Simulation summary

When Nb2Fe3Ge in P6_3/mmc is calculated with DFT-HSE06, the calculated band gap is 0.0 eV.
When AgSbO3 in C2/m is calculated with DFT-HSE06, the calculated band gap is 1.7 eV. In the lab, AgSbO3 (phase not stated) shows a band gap of 2.3 eV.
We ran DFT-HSE06 on Y3TaN4 in Cmmm and found that its calculated band gap is 0.0 eV.
We ran DFT-HSE06 on AgBi2Se3F in P2_1/m and found that its calculated band gap is 1.2 eV.
When AcMgOsO6 in P312 is calculated with DFT-HSE06, the calculated band gap is 1.2 eV.
We ran DFT-r2SCAN on Sr2Pt7AlAs3 in I-4m2 and found that its calculated band gap is 0.0 eV.
When ordered Mg0.25Hg0.25Zn0.5S in I-42m is calculated with DFT-HSE06, the calculated band gap is 2.7 eV.
When AgFe2I2Br6 in P-1 is calculated with DFT-HSE06, the calculated band gap is 1.1 eV.